With Boltzmann equation in r2SCAN, we obtain for Cd3Zr2O7 (Cmc2_1, orthorhombic) a share of the lattice thermal conductivity that is tunnelling between modes at 300 K by the Boltzmann equation in r2SCAN of 27.93 %, a ratio of the best direction's lattice thermal conductivity to the worst's at 300 K by the Boltzmann equation in r2SCAN of 1.20, a lattice thermal conductivity in r2SCAN at 300 K in the worst direction of 1.90 W/(m K), a mean width of the phonons, as a share of their frequency, at 300 K by the Boltzmann equation in r2SCAN of 3.79 % and a mean lattice thermal conductivity at 300 K by the Boltzmann equation in r2SCAN of 2.09 W/(m K).